First-principles data

Compound & Space group & System & Functional & Remark & Result & experiment \\
\hline
C11H13N5O4 & P2_1 & - & r2SCAN+rVV10 shifted to the HSE06 gap & - & threshold energy for direct absorption of 1 per micrometer 4.67 eV; computed E_onset − Eg 0.12 eV; threshold energy for direct absorption of 10 per micrometer 4.72 eV; direct absorption coefficient at 589 nm 0.00 per μm; limiting efficiency of a 0.5-micrometre-thick solar cell based on the direct absorption spectrum 0.0 % & - \\
K2SiO3 & P21/c & - & DFT (PBEsol) & - & formation energy from the elements -2.38 eV per atom & K2SiO3 (phase not stated): formation enthalpy -365.9 kcal/mol (298 K) \\
LuMoO4 & C2/c & temperature: 300 & r2SCAN+U & without scattering by spins & maximum directional κL at room temperature from the r2SCAN+U phonon Boltzmann transport equation 6.54 W/(m·K); average κL at room temperature without isotope scattering (r2SCAN+U, phonon BTE) 5.96 W/(m·K); lattice thermal conductivity along the a axis at room temperature from the Boltzmann transport equation with r2SCAN+U 6.50 W/(m·K); lattice thermal conductivity along the b axis at room temperature (BTE, r2SCAN+U) 4.82 W/(m·K); κL along c at room temperature (r2SCAN+U, phonon BTE) 6.46 W/(m·K) & - \\
CsMg4Sb3 & P4/mmm & - & r2SCAN+rVV10 & - & computed band-gap energy 1.21 eV & - \\
strontium rhodium palladium nitride Sr2RhPdN & P4/mmm & - & DFT (r2SCAN) & - & compression modulus 75 GPa & - \\
Mo2RhPt & Pmm2 & - & DFT (r2SCAN) & - & stiffness matrix element C44 152 GPa; stiffness matrix element C55 137 GPa; stiffness matrix element C66 144 GPa & - \\
Y4NiGa3 & Pmm2 & - & DFT (r2SCAN) & - & yttrium 4d occupation number per atom 2.0; barycentre of the filled part of the Y 4d band referenced to the Fermi energy -1.62 eV; nickel 3d occupation number per atom 8.8; barycentre of the filled part of the Ni 3d band referenced to the Fermi energy -1.81 eV; gallium 4s occupation number per atom 1.1; barycentre of the filled part of the Ga 4s band referenced to the Fermi energy -6.34 eV & - \\
Hf5Ti & P-62m & - & DFT (r2SCAN) & - & volume 21.5 Å³/atom & - \\